monoclinic LaTaO4 (space group P21/c) (temperature: 300) was studied in Boltzmann equation in r2SCAN, where its average κ_L (r2SCAN, 300 K) equals 2.87 W/m-K, its lattice contribution to the thermal conductivity along the least conducting axis at room temperature, calculated by solving the BTE with the r²SCAN functional equals 1.83 W/m-K, its ratio of maximum to minimum directional lattice thermal conductivity at room temperature from the Boltzmann transport equation with the r2SCAN functional equals 2.25, its average frequency-normalised phonon broadening at room temperature at the r2SCAN level equals 2.8 % and its proportion of κ_L due to wave-like phonon tunnelling at room temperature (Boltzmann equation, r2SCAN) equals 19.09 %.